{"compound": "V8C7", "space_group": "#212", "system": "at 300 K", "method": "r²SCAN", "phonon frequency below which 50% of the heat is carried [cm⁻¹]": 122, "phonon frequency below which 90% of the heat is carried [cm⁻¹]": 192}